r2SCAN meta-GGA predicts that YbRh3Ge2 (Imma) has a unit cell volume of 401.5 Å³, a number of formula units Z of 4 and a volume per atom of 16.73 Å³.
r2SCAN+D4 predicts that YNbN2I2 (C2/m) has a unit cell volume (Z = 4) of 607.2 Å³.
rev-vdW-DF2 predicts that K₄H₃(OH) (R3m) has a unit cell volume (hexagonal axes) of 537.0 Å³ and a number of atoms in the cell of 27.
SevenNet-0 (machine-learned potential) gives MgCu₂Zn₄ (R3̄m) a unit cell volume (hexagonal axes, Z = 3) of 305.2 Å³.
DFT (PBEsol) predicts that Ta₃CoNi₂Si₃ (P3m1) has a unit cell volume of 134.4 Å³ and a number of atoms in the cell of 9.
r2SCAN meta-GGA gives NiTeS2 (R-3m) a unit cell volume (hexagonal axes) of 236.2 Å³, a number of formula units Z of 3 and a volume per atom of 19.68 Å³.
r2SCAN+rVV10 predicts that pyrochlore Y₂Mn₂O₇ has a unit cell volume (Z = 8) of 962.7 Å³.
PBEsol+U predicts that CuInO₂ (P4mm) has a unit cell volume (4 atoms) of 46.13 Å³.
r2SCAN+rVV10 predicts that theta-Al₂O₃ has a unit cell volume (Z = 4) of 186.3 Å³ and a volume per atom of 9.315 Å³.
r2SCAN meta-GGA gives SrCuZn₆ (P4/mmm) a unit cell volume (8 atoms) of 145.0 Å³.
r2SCAN meta-GGA predicts that WVGe₄ (F222) (remark: doubtful) has a unit cell volume of 364.1 Å³ and a number of formula units Z of 4.
HSE06 hybrid DFT predicts that K3AlH6 (P21/c) has a unit cell volume of 307.6 Å³ and a number of formula units Z of 2.
r2SCAN+rVV10 predicts that BiB₂Se₆ (P1) has a unit cell volume (Z = 6) of 1477 Å³.
r2SCAN meta-GGA predicts that Zr2ZnIn (P4/mmm) has a unit cell volume of 80.36 Å³ and a number of formula units Z of 1.
DFT (PBEsol) gives Sc2GaN3 (Immm) a unit cell volume of 128.1 Å³ and a number of atoms in the cell of 12.
r2SCAN meta-GGA gives La5Mg2Al (I4/mmm) a unit cell volume of 505.8 Å³ and a number of atoms in the cell of 16.
r2SCAN meta-GGA predicts that GaAlNP (Pmc2₁) has a unit cell volume of 120.8 Å³ and a number of formula units Z of 2.
SevenNet-l3i5 (machine-learned potential) predicts that Sr₂MgB₂Se₆ (C2/m) has a unit cell volume of 559.1 Å³, a number of formula units Z of 2 and a volume per atom of 25.42 Å³.
PET-OMAD-S (machine-learned potential) gives InGaAsBi (R3m) a unit cell volume (hexagonal axes) of 358.1 Å³ and a number of atoms in the cell of 12.
PET-MAD-S 1.6 (machine-learned potential) predicts that LiAgF₂ (P4/mmm) has a unit cell volume (Z = 1) of 52.47 Å³.
MACE-MPA-0 (machine-learned potential) gives B5Al3N8 (P3m1) a unit cell volume (Z = 1) of 122.9 Å³.
r2SCAN meta-GGA gives Zr₄NbHgCdTlB₈ (P3m1) a unit cell volume (16 atoms) of 211.2 Å³.
PBE+D3(BJ) gives ordered Al₁.₅Ga₁.₅N₂Sb (Amm2) a unit cell volume of 388.8 Å³, a number of atoms in the cell of 24 and a volume per atom of 16.20 Å³.
r2SCAN meta-GGA gives Ta₂NbWC₃ (R3m) a unit cell volume (hexagonal axes) of 252.6 Å³ and a number of atoms in the cell of 21.